| compound | symmetry | case | functional | remark | result | expt. |
|---|---|---|---|---|---|---|
| MgPt3O6 | Cmmm | - | r2SCAN+SOC | The undoped crystal's own electrons and holes change the coefficient by 10 μV/K or more up to 10¹⁹ per cm³ at 600 K and up to 10²⁰ at 900 K, and the second set's often at heavier doping and lower temperature too. Those values hang on the gap, and on giving electrons and holes the same relaxation time. r2SCAN usually makes a gap too narrow. HSE06 gives these bands a gap of 1.21 eV | undoped conductivity over relaxation time (a, 300 K) 0.00017 ×10¹⁸ per Ω m s; undoped conductivity over relaxation time (a, 600 K) 0.037 ×10¹⁸ per Ω m s; undoped conductivity over relaxation time (a, 900 K) 0.24 ×10¹⁸ per Ω m s; undoped conductivity over relaxation time (b, 300 K) 0.00016 ×10¹⁸ per Ω m s; undoped conductivity over relaxation time (b, 600 K) 0.040 ×10¹⁸ per Ω m s; undoped conductivity over relaxation time (b, 900 K) 0.27 ×10¹⁸ per Ω m s | - |
| HfU2Rb2Te6 | C2/m | - | r2SCAN+rVV10 | - | states at the Fermi level 0.048 per eV per atom | - |
| KPdPaSe3 | Cmcm | - | r2SCAN+rVV10 | - | electron density of states mass 20 m_e; effective density of conduction states at 300 K 2.2e+21 per cm³; distance to the next conduction band 0.00 eV; hole mass 1.7 m_e; hole density of states mass 3.1 m_e; effective density of valence states at 300 K 1.4e+20 per cm³ | - |
| GaHf3N | Cmcm | (001) facet, top layer HfGa, then Hf and, on the other side, top layer Hf, then N | r2SCAN | - | mean surface energy 2.20 J/m²; mean tensile surface stress averaged over directions 3.4 N/m | - |
| ordered LaGe0.5Si1.5 | Imm2 | - | r2SCAN | - | reflectance (450 nm) 46 %; reflectance (550 nm) 52 %; reflectance (633 nm) 56 %; reflectance (650 nm) 57 % | - |
| UAc2CeO8 | P2/m | - | HSE06 | - | calculated band gap 3.09 eV | - |
| Zr2In | C2/m | - | r2SCAN | - | interband ε2 (0.5 eV) 51; interband ε2 (0.75 eV) 43; interband ε2 (1 eV) 34; interband ε2 (1.25 eV) 28; interband ε2 (1.5 eV) 27; interband ε2 (2 eV) 24 | - |
| Pt2Sc3Mg | P4/mmm | lattice parameters set to MgSc3Ni2 values | PBEsol | - | calculated band gap 0.00 eV | - |
| W5V4 | I4/mmm | - | PBEsol+DMFT | - | largest lasting moment of a d shell in the paramagnet 0.154 μB; largest instantaneous moment of a d shell 1.808 μB; mass enhancement of the quasiparticles 1.128 | - |
| MgO | Fm-3m | H interstitial defect complexed with Sc at the Mg position | HSE06 | - | net spin moment (charge +2) 0 μB; net spin moment (charge 0) 0 μB | - |
| RuCu3K2F12 | C2 | - | HSE06 | - | calculated band gap 2.55 eV | - |
| SnPt4La2Sb3 | P-4m2 | - | r2SCAN | - | states at the Fermi level per eV per atom of its element (La 5d) 0.52; states at the Fermi level per eV per atom of its element (La 4f) 0.12; states at the Fermi level per eV per atom of its element (Pt 5d) 0.26; states at the Fermi level per eV per atom of its element (Sn 5s) 0.11; states at the Fermi level per eV per atom of its element (Sn 5p) 0.32; states at the Fermi level per eV per atom of its element (Sb 5s) 0.051 | - |
| Cr2B | Fddd | (111) facet, top layer Cr, then 2 Cr | r2SCAN | - | outer atoms move out from slab middle (Cr) 0.05 Å | - |
| CuCo4Fe3 | P4/mmm | - | WC | - | density of states within about 0.4 eV of the Fermi level 0.747 states/eV per atom; spin polarisation near the Fermi level -33.75 %; largest spin moment on one atom 2.682 μB | - |
| Ga7Te10 | R32 | at 300 K | r2SCAN+rVV10 | - | frequency below which heat is carried in 100 nm grains (50%) 24 cm-1; frequency below which heat is carried in 100 nm grains (90%) 69 cm-1 | - |
| CuRhZrSi2 | I-4m2 | - | PBEsol | - | elastic constant C33 302.6 GPa; elastic constant C44 87.26 GPa; Poisson's ratio (Hill average) 0.316; longitudinal speed of sound in a polycrystal 6.279 km/s; transverse speed of sound in a polycrystal 3.257 km/s; elastic Debye temperature 445.1 K | - |
| AuBa2As | Fm-3m | - | r2SCAN+SOC | The undoped crystal's own electrons and holes change the coefficient by 10 μV/K or more up to 10¹⁸ per cm³ at 600 K and up to 10¹⁹ at 900 K, and the second set's often at heavier doping and lower temperature too. Those values hang on the gap, and on giving electrons and holes the same relaxation time. r2SCAN usually makes a gap too narrow. HSE06 gives these bands a gap of 0.86 eV | undoped Seebeck coefficient with scattering by density of states (600 K) -513 μV/K; undoped Seebeck coefficient with scattering by density of states (900 K) -357 μV/K | - |
| Ti2Ni3Li5O10 | P-1 | - | r2SCAN+U | - | field gradient Vzz (Ti) 2.15 ×10²¹ V/m²; field gradient's asymmetry (Ti) 0.78; quadrupole coupling size (Ti) 12.8 MHz; highest NQR line (Ti) 2.57 MHz | - |
| ilmenite-type TaLiO3 | R-3 | - | r2SCAN | - | distance to the next valence band 0.08 eV | - |
| 2H-MoS2 | P63/mmc | Re at the Mo position complexed with P at the S position | r2SCAN | the donor level of Re_Mo is probably too deep | binding energy (positive if they attract) (P_S(-1) + Re_Mo(+1) → P_S–Re_Mo(0)) 0.68 eV | - |
| IrCo3Mo4 | Pmm2 | at 4 GPa | r2SCAN | - | volume 13.1 Å³ per atom | - |
| AuHgF5 | P-1 | - | r2SCAN+rVV10 shifted to the HSE06 gap | - | onset of direct absorption at 1 per μm 4.11 eV; calculated onset above band gap 0.94 eV; onset of direct absorption at 10 per μm 4.90 eV; direct absorption at 589 nm 0.00 per μm; efficiency of an ideal solar cell 0.5 μm thick by direct absorption 0.0 % | - |
| Mn2BaAsN2 | P-1 | - | r2SCAN | - | field gradient Vzz (Ba) -12.6 ×10²¹ V/m²; field gradient's asymmetry (Ba) 0.82; quadrupole coupling size (Ba) 72.2 MHz; highest NQR line (Ba) 39.9 MHz; field gradient Vzz (As) -6.61 ×10²¹ V/m²; field gradient's asymmetry (As) 0.68 | - |
| SrCa2YbSb2O | I4mm | - | r2SCAN+rVV10 | - | mean Bader basin volume (Sr) 20.6 Å³; mean Bader basin volume (Ca) 13.4 Å³; mean Bader basin volume (Yb) 19.5 Å³; mean Bader basin volume (Sb) 50.1 Å³; mean Bader basin volume (O) 15.9 Å³ | - |
| amorphous Ge36Se36Te28 | - | - | r2SCAN+rVV10 | a learned potential made the glass; this method failed its lab check; its conductivities tend to be low | Allen-Feldman thermal conductivity (100 K) 0.130 W/(m K); Allen-Feldman thermal conductivity (150 K) 0.137 W/(m K); Allen-Feldman thermal conductivity (200 K) 0.140 W/(m K); Allen-Feldman thermal conductivity (250 K) 0.141 W/(m K); Allen-Feldman thermal conductivity (400 K) 0.143 W/(m K); Allen-Feldman thermal conductivity (500 K) 0.143 W/(m K) | - |
| Sn4Cu2La3 | C2/m | - | r2SCAN | - | field gradient Vzz (Cu) 3.05 ×10²¹ V/m²; field gradient's asymmetry (Cu) 0.64; quadrupole coupling size (Cu) 16.2 MHz; highest NQR line (Cu) 8.66 MHz | - |
| Pt9TiSc2 | P4/mmm | - | r2SCAN | - | plasma frequency 3.88 eV; rms Fermi velocity 4.02 ×10⁵ m/s; resistivity times mean free path 15.2 ×10⁻¹⁶ Ω m²; lowest plasma frequency 3.70 eV; highest plasma frequency 3.97 eV; resistivity times mean free path along best axis 14.6 ×10⁻¹⁶ Ω m² | - |
| Zn3RhNi2 | Cmmm | - | r2SCAN | - | states at the Fermi level per eV per atom of its element (Ni 3d) 0.34; states at the Fermi level per eV per atom of its element (Rh 4d) 0.27; states at the Fermi level per eV per atom of its element (Zn 3d) 0.010 | - |
| gamma-CuI | - | - | HSE06+D3 | - | energy of formation -0.27 eV per atom | formation enthalpy -67.8 kJ/mol (298.15 K) |
| CuSb2F8 | C2/m | - | r2SCAN+U+rVV10 | - | mean Bader basin volume (Cu) 9.7 Å³; mean Bader basin volume (Sb) 17.0 Å³; mean Bader basin volume (F) 15.1 Å³ | - |
| LaCuO2 | R-3m | temperature: 300, grain: 20 | Boltzmann equation in PET-MAD, on a structure that the potential relaxed and DFT didn't | - | mean lattice thermal conductivity at 300 K by the Boltzmann equation in a learned potential 14.50 W/(m K); lattice thermal conductivity in its best direction at 300 K by the Boltzmann equation in a learned potential 15.81 W/(m K); lattice thermal conductivity in its worst direction at 300 K by the Boltzmann equation in a learned potential 13.84 W/(m K); ratio of the best direction's lattice thermal conductivity to the worst's at 300 K by the Boltzmann equation in a learned potential 1.14; mean lattice thermal conductivity with one isotope of each element at 300 K by the Boltzmann equation in a learned potential 14.55 W/(m K); mean width of the phonons, as a share of their frequency, at 300 K by the Boltzmann equation in a learned potential 2.68 % | - |
| Ti2S3 | R-3c | - | r2SCAN-L | - | calculated band gap 0.00 eV | - |